Calculated properties

KCNSe (Pbcm, No. 57) by GGA-PBEsol => unit cell volume (Z = 4) 353.4 Å³, volume per atom 22.09 Å³
ordered VSe0.5Te0.5 (P-6m2, No. 187) by GGA-PBEsol (remark: not the ground state) => unit cell volume (4 atoms) 74.40 Å³
platinum digermanide (Cmce, No. 64) by DFT-LDA => unit cell volume 413.2 Å³, number of atoms in the cell 24
full-Heusler YPd2Sn by r2SCAN meta-GGA => unit cell volume 307.8 Å³, number of atoms in the cell 16